First-principles data

r²SCAN+U shifted to the HSE06 gap run on CsU(PO4)2 [C2/m] finished: n(589 nm) at 26° from the a axis = 1.69, real part of the refractive index for E ∥ b at 589 nm = 1.70, principal refractive index at 589 nm (axis inclined 23° to c) = 1.71
r2SCAN run on Ni4Ge3Si [Pm] finished: mean ε2 over 800–2500 nm (interband only, no Drude term) = 20
r²SCAN shifted to the HSE06 gap run on La₃CuSiS₇ [P6₃, no. 173] finished: direct absorption edge (α = 1 μm⁻¹) = 3.02 eV, calculated absorption onset energy minus bandgap = 0.35 eV, direct absorption edge (α = 10 μm⁻¹) = 3.51 eV, α_direct at λ = 589 nm = 0.00 per μm, η_max of an ideal 0.5 μm thick solar cell (direct transitions only) = 3.8 %
r²SCAN+rVV10 run on Cr₃Nb₅Se₂₀ [Pm, no. 6] finished: magnetic moment = 0.3 Bohr magnetons per atom
r2SCAN run on LaYAgZn [F-43m, no. 216] finished: plasma frequency ωp = 3.88 eV, Fermi-surface rms average of vF = 4.68 ×10⁵ m/s, figure of merit ρ0λ = 15.6 ×10⁻¹⁶ Ω m²
r2SCAN run on Zr2MoAl [P4/mmm] finished: elastic constant C11 = 212 GPa, elastic constant C12 = 96.4 GPa, elastic constant C13 = 90.5 GPa, elastic constant C33 = 177 GPa, elastic constant C44 = 42.9 GPa, elastic constant C66 = 64.3 GPa
PET-MAD-S 1.6 (machine-learned potential) run on ScRh₄ [I4/m, no. 87], (110) surface plane, 12.9 Å film finished: surface formation energy = 2.6 J m-2
r2SCAN run on Ba3Au2Al3 [Cmcm] finished: ρλ product along the least favorable axis = 35.1 ×10⁻¹⁶ Ω m²
r2SCAN run on Nb2Ru3Al [P4/mmm] finished: V/N = 15 Å³/atom
r²SCAN+rVV10 run on RhSi (100)/AgScO₂ (01-12) junction (remark: this method failed a lab check: work of separation) finished: work of interfacial separation = 1.61 J m-2
r2SCAN run on TiBe [Pm-3m], partner: Cu(001), face: (1 1 0) finished: W_adh with Cu(001) (DFT, r²SCAN) = 3.87 J m-2
r²SCAN with spin–orbit coupling run on Ag₂GeS₃ [Cmc2₁, no. 36], electron transport finished: thermoelectric power at 300 K and a carrier density of 1e+18 cm⁻³ = -280 μV K⁻¹, thermoelectric power at 300 K and a carrier density of 1e+19 cm⁻³ = -113 μV K⁻¹, thermoelectric power at 300 K and a carrier density of 1e+20 cm⁻³ = -32 μV K⁻¹
r2SCAN run on La₂ZrN₂Se₂ [I4/mmm, no. 139] finished: m* of holes parallel to the (001) plane = 0.34 m0, hole effective mass along the c axis = 1.6 m0
r²SCAN with spin–orbit coupling run on YbCdGe [P-62m], holes (remark: The undoped crystal's own electrons and holes change the coefficient by 10 μV/K or more up to 10²¹ per cm³ at 300 K, up to 10²¹ at 600 K and up to 10²¹ at 900 K, and the second set's often at heavier doping and lower temperature too. Those values, of which some even have their sign reversed, hang on the overlap, and on giving electrons and holes the same relaxation time. r2SCAN can close a real gap) finished: thermoelectric power at 600 K and a carrier density of 1e+18 cm⁻³ = -128 μV K⁻¹, thermoelectric power at 600 K and a carrier density of 1e+19 cm⁻³ = -129 μV K⁻¹, thermoelectric power at 600 K and a carrier density of 1e+20 cm⁻³ = -130 μV K⁻¹, thermoelectric power at 600 K and a carrier density of 1e+21 cm⁻³ = -143 μV K⁻¹
r2SCAN run on Ca₃AgAu₆Ge₄ [Imm2, no. 44] finished: calculated band gap with SOC = 0.00 eV
r2SCAN run on EuZnSbF [P4/nmm, no. 129] finished: energy above hull (E_hull) = 0.0 meV atom⁻¹, cohesive energy Ec = 3.69 eV/atom, D_calc = 6.99 g/cm3, spin-orbit-corrected formation energy per atom = -1.916 eV/atom
r²SCAN with HSE06 band edges run on Ga7AlO12 [P-1], Mg on Ga's site, site 2i at 0.28 0.04 0.04 (remark: further charges may be stable) finished: PL FWHM (300 K, electron capture, initial charge 0) = 0.68 eV
r²SCAN with HSE06 band edges run on LaAs₂ [Cc, no. 9], O incorporated on the As sublattice (OAs), site 4a at 0.2 0.38 0.1, in the growth that favours it most finished: midgap formation energy = 1.51 eV
MACE-MPA-0 (machine-learned potential) run on MgFe₂B₂ [I4/mmm, no. 139] (remark: not the ground state) finished: elastic modulus C44 = 83.62 GPa, ν_VRH = 0.296
vdW-DF-cx, Reuss's bound, as under hydrostatic pressure run on O3-LiCoO₂ finished: compression modulus = 151 GPa [experiment: bulk modulus 149 GPa]
r²SCAN with HSE06 band edges run on wurtzite AlN [P6₃mc, no. 186], Ru incorporated on the Al sublattice (RuAl), in the growth that favours it most finished: defect formation energy at the valence band maximum (q = -3) = 18.36 eV
r²SCAN+rVV10 run on C₂₂H₃₀Cl₄N₈Pd [P-1, no. 2] finished: Pd 4d electron count per atom (filled states) = 8.8, Pd 4d-band center vs. VBM (occupied states) = -1.38 eV, C 2p electron count per atom (filled states) = 2.8, C 2p-band center vs. VBM (occupied states) = -5.53 eV, N 2p electron count per atom (filled states) = 3.3, N 2p-band center vs. VBM (occupied states) = -4.55 eV
r2SCAN run on HfCoAl4 [Pmma] finished: avg. Bader charge (Hf) = 1.22 e, avg. Bader charge (Co) = -4.56 e, avg. Bader charge (Al) = 0.83 e
r²SCAN with spin–orbit coupling run on DyRh3C [Pm-3m], electrons (remark: The undoped crystal's own electrons and holes change the coefficient by 10 μV/K or more up to 10²¹ per cm³ at 300 K, up to 10²¹ at 600 K and up to 10²¹ at 900 K, and the second set's often at heavier doping and lower temperature too. Those values hang on the overlap, and on giving electrons and holes the same relaxation time. r2SCAN can close a real gap. In the DFT code and without spin-orbit coupling, HSE06 gives these bands no gap) finished: (PF/τ)_max (300 K) = 1.2 ×10¹⁰ W/(m K² s), (PF/τ)_max (600 K) = 4.5 ×10¹⁰ W/(m K² s), (PF/τ)_max (900 K) = 7.4 ×10¹⁰ W/(m K² s)